Simulation summary

DFT-r2SCAN run on Nb₃Au₂ (No. 139) finished: electrical resistivity at 300 K = 29.0 μΩ cm
r2SCAN + spin-orbit coupling run on Fe₂Ni₅Cu (No. 139) finished: magnetization due to electron spin = 1.28 T
r2SCAN+rVV10 run on C₁₃H₁₇BrO₃ (No. 4) finished: effective electron mass in the b direction = 7.4 mₑ, electron effective mass in a direction tilted 2 degrees from the a axis = 12 mₑ
r2SCAN+rVV10 run on As₂S₅ (No. 15), at a temperature of 300 K finished: phonon frequency at 50% of cumulative κ_lat (grain size 100 nm) = 59 1/cm, phonon frequency at 90% of cumulative κ_lat (grain size 100 nm) = 189 1/cm